- Be2Zn4SeTe5 [Cm], neutral Se antisite on the Te site (Se(Te)) (site 2 of 5), 36-atom cell, μi = μi(pure element): PBEsol ΔEf -0.63 eV
- CaLa2Sn5 [Cmcm]: r2SCAN average Bader volume per Ca atom 15.2 Å^3, average Bader volume per La atom 24.9 Å^3, average Bader volume per Sn atom 33.0 Å^3